Computed values

I₄LiNa₃ in Cmmm, orthorhombic by r2SCAN + spin-orbit coupling → valence-band spin-splitting energy 0.00 meV, VB spin-splitting coefficient α 0.00 eV Å, conduction-band spin splitting 0.00 meV, conduction-band spin-splitting coefficient α 0.00 eV Å
CsO₄STl in Cmcm, orthorhombic by r2SCAN + spin-orbit coupling → valence-band spin-splitting energy 0.00 meV, VB spin-splitting coefficient α 0.00 eV Å, conduction-band spin splitting 0.00 meV, conduction-band spin-splitting coefficient α 0.00 eV Å
C₂₆H₃₉Cl₂N₂O₄Y in C2, monoclinic by r2SCAN + spin-orbit coupling → valence-band spin-splitting energy 0.00 meV, conduction-band spin splitting 0.00 meV
C₄H₄ClN₃ in P2₁/c, monoclinic by r2SCAN + spin-orbit coupling → valence-band spin-splitting energy 0.00 meV, VB spin-splitting coefficient α 0.00 eV Å, conduction-band spin splitting 0.00 meV, conduction-band spin-splitting coefficient α 0.00 eV Å
CsP₂S₈Ti in Cc, monoclinic by r2SCAN + spin-orbit coupling → valence-band spin-splitting energy 0.00 meV, conduction-band spin splitting 3 meV
Li2Ba2CeSe5 in C2/m by r2SCAN + spin-orbit coupling → valence-band spin-splitting energy 0.00 meV, VB spin-splitting coefficient α 0.00 eV Å, conduction-band spin splitting 0.00 meV, conduction-band spin-splitting coefficient α 0.00 eV Å
Ge₇H₈N₂O₁₅ in C2/c, monoclinic by r2SCAN + spin-orbit coupling → valence-band spin-splitting energy 0.00 meV, VB spin-splitting coefficient α 0.00 eV Å, conduction-band spin splitting 0.00 meV, conduction-band spin-splitting coefficient α 0.00 eV Å
Cl₈Cs₃MgRb₃ in R3̄m, rhombohedral by r2SCAN + spin-orbit coupling → valence-band spin-splitting energy 0.00 meV, VB spin-splitting coefficient α 0.00 eV Å, conduction-band spin splitting 0.00 meV, conduction-band spin-splitting coefficient α 0.00 eV Å
Fr₂Nb₂O₇Sr in C2/m, monoclinic by r2SCAN + spin-orbit coupling → valence-band spin-splitting energy 0.00 meV, VB spin-splitting coefficient α 0.00 eV Å, conduction-band spin splitting 0.00 meV, conduction-band spin-splitting coefficient α 0.00 eV Å
Na2SrCeS4 in P2/m by r2SCAN + spin-orbit coupling → valence-band spin-splitting energy 0.00 meV, VB spin-splitting coefficient α 0.00 eV Å, conduction-band spin splitting 0.00 meV, conduction-band spin-splitting coefficient α 0.00 eV Å
C20H22O6 in C2 by r2SCAN + spin-orbit coupling → valence-band spin-splitting energy 4 meV, conduction-band spin splitting 0.00 meV
Ba₂PbS₆U in C2/m, monoclinic by r2SCAN + spin-orbit coupling → valence-band spin-splitting energy 0.00 meV, VB spin-splitting coefficient α 0.00 eV Å, conduction-band spin splitting 0.00 meV, conduction-band spin-splitting coefficient α 0.00 eV Å
Rb3K3Te2S4 in P-62m by r2SCAN + spin-orbit coupling → valence-band spin-splitting energy 0.00 meV, conduction-band spin splitting 0.00 meV
S₅Sr₂TiZn in Cmc2₁, orthorhombic by r2SCAN + spin-orbit coupling → valence-band spin-splitting energy 7 meV, VB spin-splitting coefficient α 0.17 eV Å, conduction-band spin splitting 0.00 meV
B₇Ca₉F₂Li₅O₂₁ in P1, triclinic by r2SCAN + spin-orbit coupling → valence-band spin-splitting energy 0.00 meV, conduction-band spin splitting 0.00 meV
In₂Sn₂Te₅ in C2/m, monoclinic by r2SCAN + spin-orbit coupling → valence-band spin-splitting energy 0.00 meV, VB spin-splitting coefficient α 0.00 eV Å, conduction-band spin splitting 0.00 meV, conduction-band spin-splitting coefficient α 0.00 eV Å
InLaSe₃Zn in Pnma, orthorhombic by r2SCAN + spin-orbit coupling → valence-band spin-splitting energy 0.00 meV, VB spin-splitting coefficient α 0.00 eV Å, conduction-band spin splitting 0.00 meV, conduction-band spin-splitting coefficient α 0.00 eV Å
AgBaScTe₃ in P2₁/m, monoclinic by r2SCAN + spin-orbit coupling → valence-band spin-splitting energy 0.00 meV, VB spin-splitting coefficient α 0.00 eV Å, conduction-band spin splitting 0.00 meV, conduction-band spin-splitting coefficient α 0.00 eV Å
orthorhombic Mo₃O₁₂Sc₂ by r2SCAN + spin-orbit coupling → valence-band spin-splitting energy 0.00 meV, VB spin-splitting coefficient α 0.00 eV Å, conduction-band spin splitting 0.00 meV, conduction-band spin-splitting coefficient α 0.00 eV Å
C₄H₁₀HgS₂ in C2/c, monoclinic by r2SCAN + spin-orbit coupling → valence-band spin-splitting energy 0.00 meV, VB spin-splitting coefficient α 0.00 eV Å, conduction-band spin splitting 0.00 meV, conduction-band spin-splitting coefficient α 0.00 eV Å
O1-NiO₂ in P3̄m1, trigonal by r2SCAN + spin-orbit coupling → valence-band spin-splitting energy 0.00 meV, VB spin-splitting coefficient α 0.00 eV Å, conduction-band spin splitting 0.00 meV, conduction-band spin-splitting coefficient α 0.00 eV Å
AlCu₂InS₂Se₂ in C2, monoclinic by r2SCAN + spin-orbit coupling → valence-band spin-splitting energy 1 meV, VB spin-splitting coefficient α 0.06 eV Å, conduction-band spin splitting 1 meV, conduction-band spin-splitting coefficient α 0.12 eV Å
C₂H₄Ba₂F₂O₆S₂ in P2₁/c, monoclinic by r2SCAN + spin-orbit coupling → valence-band spin-splitting energy 0.00 meV, VB spin-splitting coefficient α 0.00 eV Å, conduction-band spin splitting 0.00 meV, conduction-band spin-splitting coefficient α 0.00 eV Å
LaN₃Ta in C2/m, monoclinic by r2SCAN + spin-orbit coupling → valence-band spin-splitting energy 0.00 meV, VB spin-splitting coefficient α 0.00 eV Å, conduction-band spin splitting 0.00 meV, conduction-band spin-splitting coefficient α 0.00 eV Å